We ran r²SCAN+rVV10 with HSE06 band edges on a Nd-on-Sn substitution in α-tin monosulfide in Pnma, No. 62 (growth conditions most conducive to defect formation) (remark: further charges may be stable) and found that its formation energy with Fermi level at valence band top (charge +1) is 0.25 eV and its formation energy with Fermi level at valence band top (charge 0) is 1.42 eV.
We ran r²SCAN on LuCoC2 in Amm2 and found that its nearest neighbours (C–C) is 1.38 Å, its nearest neighbours (Co–C) is 1.90 Å and its nearest neighbours (Lu–C) is 2.57 Å.
When the 119Sn Mössbauer spectrum of lead-tin yellow type I (Pb2SnO4) in P4_2/mbc is calculated with r²SCAN, the isomer shift against CaSnO3 or SnO2 (Sn) is 0.22 mm/s, the quadrupole splitting (Sn) is -0.60 mm/s, the field gradient Vzz (Sn) is 7.14 ×10²¹ V/m² and the field gradient's asymmetry (Sn) is 0.35.
When BaAuInO4 in C2/m is calculated with the learned potential PET-MAD, at its own relaxed structure and not DFT's, the volume in a learned potential, at its own relaxed structure is 19.10 Å³ per atom, the formation energy in a learned potential, at its own relaxed structures is -1.630 eV per atom and the energy above rivals in a learned potential, at its own relaxed structures is 71 meV per atom.
When Zn_Li in LiMnO2 in Fddd (1/8 substitution) is calculated with GGA-PBEsol, the substitution energy is 2.78 eV.
We ran r²SCAN on neutral Vac_O (site 1 of 3) in BeV2O6 in C2 (36-site supercell) (remark: doubtful: differences from other cells or methods may come from unequal k-meshes, smearings or other settings) and found that its largest spin moment on one atom is 0.754 μB.
We ran DFT-LDA on permingeatite (Cu3SbSe4) and found that its lattice constant a is 5.568 Å and its lattice constant c is 11.052 Å. As measured, it has a = 5.654, c = 11.256 Å (298 K).
We ran r²SCAN on Mo3Cr (214) in P4/nmm and found that its work function is 4.06 eV.
We ran r²SCAN+U on Li2FeP2O7 in P2_1 and found that its calculated band gap is 3.44 eV.
We ran r²SCAN+rVV10 on Sr2CaP2 in Ibam and found that its electron density of states mass is 0.56 m_e, its effective density of conduction states at 300 K is 1e+19 per cm³, its distance to the next conduction band is 0.05 eV, its hole mass is 0.68 m_e, its hole density of states mass is 0.93 m_e and its effective density of valence states at 300 K is 2.3e+19 per cm³.
We ran r²SCAN on Ca3GaO in Pm-3m and found that its log moment slope with log volume is 0.47 and its hydrostatic bulk modulus is 55.9 GPa.
When MgCd2ZnSO3 in Pm (uniaxial strain ∥ [010]: +1.6%) is calculated with r²SCAN, the lowest optical phonon at the zone centre (negative if imaginary) is 65.20 cm⁻¹.
When Ta5W3 in R32 is calculated with r²SCAN, the volume is 17.6 Å³/atom.
We ran WC on Al3B4N6As in R3m (+1.6% isotropic strain within the (0001) plane) and found that its density of states within about 0.4 eV of the Fermi level is 0.053 states/eV per atom.
We ran r²SCAN on YAg2ScO4 in P-3m1 (evaluated at temperature T = 300 K) and found that its cubic forces at classical thermal displacements percent of harmonic is 19, its four phonon percent of heat carrying phonons scattering is 20 and its tunnelling percent of conductivity is 3.
When Y6Au5 in Immm is calculated with r²SCAN, the colour CIELAB (L*) is 77, the colour CIELAB (a*) is -2, the colour CIELAB (b*) is 22 and the colour CIELAB (C*) is 23.